{"formula": "orthorhombic strontium orthostannate", "sg": "Cmce, No. 64", "case": "antisite tin on the strontium sublattice (Sn(Sr))", "xc": "r2SCAN with HSE06 band edges", "remark": "further charges may be stable", "ZPL energy for electron capture by the +1 charge state [eV]": 2.55, "dFC (electron capture, initial charge state +1) [eV]": 1.21, "average phonon energy for electron capture in charge state +1 [meV]": 50, "lower bound on the Huang–Rhys factor S for electron capture in charge state +1": 24.1, "classical barrier height Eb for radiationless electron capture at defect charge +1 [eV]": 0.37, "PL peak position for radiative electron capture by the +1 charge state [eV]": 1.34}
{"formula": "monoclinic Li₄O₅Se", "sg": "C2/c, No. 15", "case": "native oxygen interstitial (Oᵢ)", "xc": "r2SCAN with HSE06 band edges", "zero-phonon line energy E_ZPL for capture of a hole by the defect with charge -1 [eV]": 2.92, "lattice relaxation energy for hole capture by the -1 charge state [eV]": 2.43}
{"formula": "Aurivillius-phase Bi₂O₉W₂", "sg": "Pbcn, No. 60", "case": "antisite tungsten on the bismuth sublattice (W(Bi))", "xc": "r2SCAN with HSE06 band edges", "remark": "further charges may be stable", "zero-phonon line energy E_ZPL for capture of a hole by the defect with charge +2 [eV]": 2.66, "lattice relaxation energy for hole capture by the +2 charge state [eV]": 0.73, "average phonon energy ⟨ħω⟩ for hole trapping at a defect of charge +2 [meV]": 73, "classical NMP hole-capture barrier (initial charge state +2) [eV]": 1.27, "PL band maximum ħω_max for radiative capture of a VBM hole in charge state +2 [eV]": 1.93, "spectral width of the emission at T = 300 K (h⁺ capture, initial q = +2) [eV]": 0.58}
{"formula": "K2NiF4-type HfO₄Sr₂", "case": "lithium incorporated on the strontium sublattice (Li(Sr))", "xc": "r2SCAN with HSE06 band edges", "remark": "The perfect crystal gains by a distortion that a defect or a carrier set off in another calculation, so it is probably unstable at 0 K, and these numbers are for the undistorted form", "ZPL energy for electron capture by the 0 charge state [eV]": 4.12, "dFC (electron capture, initial charge state 0) [eV]": 1.34, "average phonon energy for electron capture in charge state 0 [meV]": 50, "classical barrier height Eb for radiationless electron capture at defect charge 0 [eV]": 1.44, "PL peak position for radiative electron capture by the 0 charge state [eV]": 2.78, "luminescence band width at 300 K for capture of an electron by the defect with charge 0 [eV]": 0.70}
{"formula": "orthorhombic InS₃Sb", "sg": "Pnma, No. 62", "case": "indium monovacancy (V(In))", "xc": "r2SCAN+rVV10 with HSE06 band edges", "remark": "further charges may be stable", "ZPL energy for electron capture by the +3 charge state [eV]": 1.39, "average phonon energy for electron capture in charge state +3 [meV]": 13}
{"formula": "Ba2InSbSe5", "sg": "Cmc21", "case": "Te on Sb's site", "xc": "r2SCAN+rVV10 with HSE06 band edges", "remark": "further charges may be stable; By its imaginary polar vibration the perfect crystal would distort at 0 K, and these numbers are for the undistorted form", "zero-phonon line energy E_ZPL for capture of a hole by the defect with charge -1 [eV]": 0.79, "lattice relaxation energy for hole capture by the -1 charge state [eV]": 0.54, "average phonon energy ⟨ħω⟩ for hole trapping at a defect of charge -1 [meV]": 12, "lower bound on the electron–phonon coupling strength (Huang–Rhys S) for hole capture at defect charge -1": 44.6, "classical NMP hole-capture barrier (initial charge state -1) [eV]": 0.03}
{"formula": "Sr5CaAl2O8F2", "sg": "Fmm2", "case": "S on F's site", "xc": "r2SCAN with HSE06 band edges", "remark": "further charges may be stable", "ZPL energy for electron capture by the 0 charge state [eV]": 4.88, "dFC (electron capture, initial charge state 0) [eV]": 1.34, "average phonon energy for electron capture in charge state 0 [meV]": 46, "lower bound on the Huang–Rhys factor S for electron capture in charge state 0": 29.2, "PL peak position for radiative electron capture by the 0 charge state [eV]": 3.54}
{"formula": "olivine-type Mg₂S₄Si", "case": "silicon monovacancy (V(Si))", "xc": "r2SCAN with HSE06 band edges", "remark": "further charges may be stable", "ZPL energy for electron capture by the +1 charge state [eV]": 2.41, "dFC (electron capture, initial charge state +1) [eV]": 0.90, "average phonon energy for electron capture in charge state +1 [meV]": 32, "lower bound on the Huang–Rhys factor S for electron capture in charge state +1": 27.9, "classical barrier height Eb for radiationless electron capture at defect charge +1 [eV]": 0.63, "PL peak position for radiative electron capture by the +1 charge state [eV]": 1.51}
{"formula": "triclinic KLi₄NbO₅", "sg": "P-1, No. 2", "case": "potassium monovacancy (V(K))", "xc": "r2SCAN with HSE06 band edges", "remark": "further charges may be stable", "ZPL energy for electron capture by the 0 charge state [eV]": 4.40, "dFC (electron capture, initial charge state 0) [eV]": 1.51, "average phonon energy for electron capture in charge state 0 [meV]": 59, "lower bound on the Huang–Rhys factor S for electron capture in charge state 0": 25.7, "classical barrier height Eb for radiationless electron capture at defect charge 0 [eV]": 1.38, "PL peak position for radiative electron capture by the 0 charge state [eV]": 2.89}
{"formula": "orthorhombic ordered Mg₀.₅Zn₀.₅O", "sg": "Pmc2₁, No. 26", "case": "iron incorporated on the magnesium sublattice (Fe(Mg))", "xc": "HSE06", "zero-phonon line energy E_ZPL for capture of a hole by the defect with charge 0 [eV]": 2.92, "lattice relaxation energy for hole capture by the 0 charge state [eV]": 1.06, "average phonon energy ⟨ħω⟩ for hole trapping at a defect of charge 0 [meV]": 68, "lower bound on the electron–phonon coupling strength (Huang–Rhys S) for hole capture at defect charge 0": 15.6, "classical NMP hole-capture barrier (initial charge state 0) [eV]": 0.82, "PL band maximum ħω_max for radiative capture of a VBM hole in charge state 0 [eV]": 1.86}
{"formula": "monoclinic strontium yttrium tantalate", "sg": "P2₁/c, No. 14", "case": "antisite tantalum on the yttrium sublattice (Ta(Y))", "xc": "r2SCAN with HSE06 band edges", "remark": "further charges may be stable", "zero-phonon line energy E_ZPL for capture of a hole by the defect with charge +1 [eV]": 4.50, "lattice relaxation energy for hole capture by the +1 charge state [eV]": 0.97, "average phonon energy ⟨ħω⟩ for hole trapping at a defect of charge +1 [meV]": 78, "lower bound on the electron–phonon coupling strength (Huang–Rhys S) for hole capture at defect charge +1": 12.5, "classical NMP hole-capture barrier (initial charge state +1) [eV]": 3.23, "PL band maximum ħω_max for radiative capture of a VBM hole in charge state +1 [eV]": 3.53}
{"formula": "orthorhombic C₁₉H₂₀O", "sg": "Cmc2₁, No. 36", "case": "oxygen monovacancy (V(O))", "xc": "r2SCAN+rVV10 with HSE06 band edges", "ZPL energy for electron capture by the +1 charge state [eV]": 3.06, "dFC (electron capture, initial charge state +1) [eV]": 0.20, "average phonon energy for electron capture in charge state +1 [meV]": 127, "lower bound on the Huang–Rhys factor S for electron capture in charge state +1": 1.6, "classical barrier height Eb for radiationless electron capture at defect charge +1 [eV]": 10.16, "PL peak position for radiative electron capture by the +1 charge state [eV]": 2.86}
{"formula": "orthorhombic perovskite yttrium scandate", "case": "antisite scandium on the yttrium sublattice (Sc(Y))", "xc": "r2SCAN with HSE06 band edges", "remark": "further charges may be stable", "zero-phonon line energy E_ZPL for capture of a hole by the defect with charge -1 [eV]": 5.43, "lattice relaxation energy for hole capture by the -1 charge state [eV]": 1.06, "average phonon energy ⟨ħω⟩ for hole trapping at a defect of charge -1 [meV]": 57, "classical NMP hole-capture barrier (initial charge state -1) [eV]": 4.52, "PL band maximum ħω_max for radiative capture of a VBM hole in charge state -1 [eV]": 4.37, "spectral width of the emission at T = 300 K (h⁺ capture, initial q = -1) [eV]": 0.65}
{"formula": "tetragonal Ag₂BeGeS₄", "sg": "I-4, No. 82", "case": "antisite sulfur on the germanium sublattice (S(Ge))", "xc": "r2SCAN with HSE06 band edges", "ZPL energy for electron capture by the 0 charge state [eV]": 1.35, "dFC (electron capture, initial charge state 0) [eV]": 1.04, "average phonon energy for electron capture in charge state 0 [meV]": 27, "classical barrier height Eb for radiationless electron capture at defect charge 0 [eV]": 0.02}
{"formula": "LiC2O2", "sg": "C2/m", "case": "F on O's site, site 4i at 0.19 0 0.13", "xc": "r2SCAN with HSE06 band edges", "zero-phonon line energy E_ZPL for capture of a hole by the defect with charge 0 [eV]": 1.95, "lattice relaxation energy for hole capture by the 0 charge state [eV]": 1.40, "average phonon energy ⟨ħω⟩ for hole trapping at a defect of charge 0 [meV]": 89, "lower bound on the electron–phonon coupling strength (Huang–Rhys S) for hole capture at defect charge 0": 15.7}
{"formula": "tetragonal Bi₂OS₂", "sg": "P4/nmm, No. 129", "case": "native sulfur interstitial (Sᵢ)", "xc": "r2SCAN+rVV10 with HSE06 band edges", "zero-phonon line energy E_ZPL for capture of a hole by the defect with charge +3 [eV]": 0.71, "lattice relaxation energy for hole capture by the +3 charge state [eV]": 0.52, "average phonon energy ⟨ħω⟩ for hole trapping at a defect of charge +3 [meV]": 33, "classical NMP hole-capture barrier (initial charge state +3) [eV]": 0.02}